Crystal, Symmetry, Functional, Result
SrHfO2, "R3m, #160", vdW-DF-C09, unit cell volume (hexagonal axes) 218.0 Å³; number of atoms in the cell 12
CdPb3SSeTe2, "Cm, #8", LDA, unit-cell volume (16 atoms) 464.4 Å³; volume per atom 29.02 Å³
CuGa5O8, F-43m, r²SCAN, cell volume V 577.4 Å³; number of atoms in the cell 56
HfTa2O7, "P212121, #19", r2SCAN+rVV10, cell volume V 400.8 Å³; number of atoms in the cell 40; volume per atom 10.02 Å³